Computed values

compound	symmetry	functional	result
ScNi3Zn9	C2/m	r2SCAN	cell volume V 355.2 Å³; number of formula units Z 2
Mn3CuAl4	Pmmm	r2SCAN	volume of the unit cell (8 atoms) 108.1 Å³
Ti8VBi2	C2/m	r2SCAN	unit cell volume (22 atoms) 403.9 Å³
Ca2Ta3N6	P-31m	r2SCAN	unit cell volume (11 atoms) 146.0 Å³
Pb2HfSnO6	Amm2	MACE-MPA-0 (machine-learned potential)	cell volume V (20 atoms) 288.4 Å³; volume per atom 14.42 Å³
zinc-blende ZnSe	-	PBEsol	conventional cell volume 178.5 Å³; number of formula units Z 4; volume per atom 22.32 Å³
Hf2IrAgSn2	R3m	LDA	cell volume (hexagonal axes) 373.5 Å³; number of formula units Z 3
Rb3LaBr6	R-3c	PBE	conventional cell volume (hexagonal axes, Z = 6) 2674 Å³
HfZn2Al	P4/mmm	PBEsol	volume of the conventional unit cell 63.45 Å³; number of formula units Z 1
B2 AuLu	Pm-3m	PBEsol	unit-cell volume 42.09 Å³; number of formula units Z 1
Mg4S2SeTe	I-42m	LDA	unit cell volume 399.6 Å³; number of atoms in the cell 16
W3CrSi2C6	P3m1	MACE-MPA-0 (machine-learned potential)	unit cell volume (12 atoms) 138.2 Å³